DFT-PBE gives GaNbC2 in P63mc a volume of the unit cell of 108.8 Å³ and a number of atoms in the cell of 8.
MACE-MPA-0 (machine-learned potential) predicts that trigonal HgZnOSe in P3m1 has a volume of the unit cell (Z = 1) of 76.92 Å³.